Computed values

Co$_{3}$Hf$_{2}$Si$_{4}$ (Cmce, #64) / r2SCAN / E$_{form}$: -0.69 eV atom⁻¹
Ba$_{2}$GaZn (Imm2, #44) / r2SCAN+SOC (remark: doubtful: it includes the strain energy of another functional's geometry) / E$_{form}$: -0.29 eV atom⁻¹
ordered In$_{0.5}$Al$_{0.25}$Ga$_{0.25}$P$_{0.5}$As$_{0.5}$ (P1, #1) / PBEsol / E$_{form}$: -0.29 eV atom⁻¹
N$_{8}$Ti$_{3}$Y$_{5}$ (R$\bar{3}$m, #166) / r2SCAN / E$_{form}$: -1.82 eV atom⁻¹
MgHgSn2Sb4 (I-4) / LDA / E$_{form}$: -0.04 eV atom⁻¹
B$_{2}$GeIr$_{2}$ (I4/mmm, #139) / LDA (remark: doubtful: it includes the strain energy of another functional's geometry) / E$_{form}$: -0.14 eV atom⁻¹
Ba$_{3}$Ge$_{2}$Si$_{2}$ (C2/m, #12) / r2SCAN / E$_{form}$: -0.55 eV atom⁻¹
Al$_{4}$CoIrY$_{2}$ (Amm2, #38) / r2SCAN / E$_{form}$: -0.70 eV atom⁻¹
IrPY (P$\bar{6}$2m, #189) / PET-OMat-S (machine-learned potential) / E$_{form}$: -1.15 eV atom⁻¹
Br$_{6}$NaRh (R$\bar{3}$, #148) / PBEsol / E$_{form}$: -0.65 eV atom⁻¹
Ta2NbRu (Fm-3m) / r2SCAN / E$_{form}$: -0.29 eV atom⁻¹
C$_{14}$H$_{13}$N$_{3}$O$_{2}$S (P$\bar{1}$, #2) / r2SCAN+rVV10 / E$_{form}$: -0.08 eV atom⁻¹
KAuSe (Cmcm) / PBEsol / E$_{form}$: -0.67 eV atom⁻¹
Ba$_{5}$I$_{2}$Pb$_{2}$ (Cmce, #64) / r2SCAN+rVV10 / E$_{form}$: -1.17 eV atom⁻¹
B$_{2}$Hf$_{2}$Ru$_{5}$Sb (P4/mbm, #127) / r2SCAN / E$_{form}$: -0.68 eV atom⁻¹
sillenite bismuth silicon oxide / optB86b-vdW / E$_{form}$: -1.50 eV atom⁻¹
HfTi3C2As2 (P3m1) / MACE-MPA-0 (machine-learned potential) / E$_{form}$: -0.91 eV atom⁻¹
YbIn3 (Pm-3m) / BEEF-vdW / E$_{form}$: -0.32 eV atom⁻¹
Ca$_{2}$P$_{2}$Sr (P$\bar{3}$m1, #164) / MS2 / E$_{form}$: -1.24 eV atom⁻¹
Sr2CaBi2 (Cmc21) / HSE06 (remark: doubtful: it includes the strain energy of another functional's geometry) / E$_{form}$: -1.01 eV atom⁻¹
HfP$_{6}$Sc$_{3}$Ti$_{2}$ (C2/m, #12) / r2SCAN / E$_{form}$: -1.50 eV atom⁻¹
Cu$_{2}$Ga$_{2}$O$_{5}$ (R3m, #160) / r2SCAN / E$_{form}$: -1.32 eV atom⁻¹
Ag$_{3}$Mg$_{6}$Pt (P2$_{1}$/m, #11) / r2SCAN / E$_{form}$: -0.33 eV atom⁻¹
Ge$_{2}$N$_{2}$O (Cc, #9) / r2SCAN / E$_{form}$: -0.59 eV atom⁻¹